Simulation summary

Pt₅Pd (space group #12) by PET-MAD-S 1.6 (machine-learned potential) → formation energy -0.02 eV per atom
Ba3Pt8Ag (space group R3m) by r2SCAN meta-GGA → formation energy -0.67 eV per atom
Ru₃MgY₄ (space group #123) by r2SCAN meta-GGA → formation energy -0.27 eV per atom
TiZrPSe₂ (space group #10) by r2SCAN+D3(BJ) → formation energy -1.42 eV per atom
Nb₃Zr₂Si₄ (space group #14) by r2SCAN meta-GGA → formation energy -0.92 eV per atom
AuAc₂P₂O (space group #12) by r2SCAN meta-GGA → formation energy -1.93 eV per atom
Pt5Se8Te2 (space group P3m1) by rev-vdW-DF2 → formation energy -0.36 eV per atom
PtCo₄Fe (space group #191) by HSE06 hybrid DFT (remark: doubtful: it includes the strain energy of another functional's geometry) → formation energy -0.25 eV per atom
AlAu₂U (space group #62) by r2SCAN meta-GGA → formation energy -0.47 eV per atom
B2 ruthenium monoaluminide (space group #221) by DFT (PBE) → formation energy -0.64 eV per atom; vs experimental value: formation enthalpy = -120 kJ/mol
Ga₂Y₃Mg (space group #123) by HSE06 hybrid DFT → formation energy -0.50 eV per atom
NiHfGe (space group #62) by r2SCAN meta-GGA → formation energy -0.77 eV per atom